DFT-r2SCAN run on Mo2P3As in Cm, (010) surface, 4.7 Å film finished: density of states N(E) averaged over approximately EF ± 0.2 eV = 0.601 states/eV per atom
r²SCAN+rVV10 run on Ca4Bi2O in I4/mmm finished: hydrostatic pressure coefficient of the energy gap = -32.1 meV/GPa, calculated band gap volume deformation potential = 1.64 eV, calculated direct-gap volume deformation potential aV = 1.18 eV, bulk modulus = 51.1 GPa
PET-MAD-S 1.6 (machine-learned potential) run on GaAlPdBa in R3m, rhombohedral finished: lowest q = 0 optical phonon frequency ν_opt (minus sign if imaginary) = 67.96 cm⁻¹
r²SCAN+rVV10 with HSE06 band edges run on P-3m1 MgAl2C2(0001) on R-3m Ba3V2O8(0001) finished: barrier height for holes going from the film to the substrate = 4.70 eV, barrier height for electrons going from the substrate to the film = 1.89 eV
DFT-r2SCAN run on Zr2N in I41/amd, tetragonal, O-on-N substitution (ON), 1-in-10 replacement finished: cell length a = 4.524 Å, unit-cell edge length c = 9.600 Å, avg. dopant–NN distance (6 neighbors) = 2.277 Å, ΔV_atom/V_atom = -0.241 %
DFT-r2SCAN run on In5CoPr in P4/mmm, tetragonal finished: single-crystal elastic constant C11 = 125 GPa, single-crystal elastic constant C12 = 34.0 GPa, single-crystal elastic constant C13 = 40.6 GPa, single-crystal elastic constant C33 = 132 GPa, single-crystal elastic constant C44 = 34.6 GPa, single-crystal elastic constant C66 = 47.3 GPa
DFT-r2SCAN run on Pt5PdB3 in C2/m, monoclinic finished: Pd 4d electron count per atom (filled states) = 9.2, EF-referenced center of mass of the occupied Pd 4d partial DOS = -3.38 eV, Pt 5d electron count per atom (filled states) = 8.9, EF-referenced center of mass of the occupied Pt 5d partial DOS = -3.90 eV, B 2p electron count per atom (filled states) = 2.5, EF-referenced center of mass of the occupied B 2p partial DOS = -5.65 eV
GFN1-xTB (tight binding) run on RhPd8 in I4/mmm, +2.25% biaxial strain in the (001) plane finished: energy difference ΔE with respect to the unstrained lattice = 0.960 meV/atom, avg. in-plane stress (+ = tension) = 0.758 GPa
DFT-HSE06 run on Al25LaO38 in P-6m2, hexagonal finished: calculated band gap = 1.18 eV
MACE-MPA-0 (machine-learned potential) run on Fe3Cr5 in Cmmm, orthorhombic finished: polycrystalline shear modulus in the Voigt-Reuss-Hill approximation = 102.2 GPa, isotropic Young's modulus in the Voigt–Reuss–Hill (VRH) scheme = 256.1 GPa, ν_VRH = 0.253, polycrystalline longitudinal elastic wave velocity vl = 6.363 km s⁻¹, transverse wave speed cT in a polycrystalline solid = 3.660 km s⁻¹, elastic Debye temperature θD = 534.2 K
r²SCAN+rVV10 run on cubic ZrO2(111) on a cubic GaN(110) substrate finished: interface separation energy = 1.96 J/m2, shortest nearest-neighbor distance across the interface = 1.87 Å, interfacial dipole shift = -0.185 eV
r²SCAN+rVV10 with HSE06 band edges run on BeCd4Se5 in I-4, tetragonal, Se on the Cd site (SeCd) (remark: further charges may be stable) finished: unpaired-electron count n_unp at a net charge of +2 = 0.00, unpaired-electron count n_unp at a net charge of +1 = 1, unpaired-electron count n_unp at a net charge of 0 = 0.00, unpaired-electron count n_unp at a net charge of -2 = 0.00
DFT-r2SCAN run on CrZnO4 in Cmcm, orthorhombic finished: specific heat at constant volume at 298 K = 0.601 J/(g K)
r²SCAN+rVV10 with HSE06 band edges run on AlAuTe2 in P42/m, tetragonal finished: depth of the n-type pinning level below EC = 0.81 eV
r²SCAN+DMFT at 600 K with a fixed double counting run on FeMn3 in Pmmm, orthorhombic finished: magnetic-ion PDOS normalized to the total DOS at the poorer DMFT gap edge (0 when the gap is absent or determined by a wide band) = 0.00 %
PET-OMAD-S (machine-learned potential) run on Pd10CdGaAs2 in Pmmm, -0.5% biaxial strain in the (100) plane finished: atomic volume = 15.4 Å3/atom